Na₂Cu₂ZrS₄ in C2/m, #12 by r²SCAN => average phonon frequency 179 cm-1, Debye temperature θD from the average phonon frequency 344 K, width of the largest phonon bandgap 0 cm-1, zero-point vibrational energy (ZPVE) 33.3 meV atom⁻¹, constant-volume specific heat capacity at 298 K 0.532 J/g·K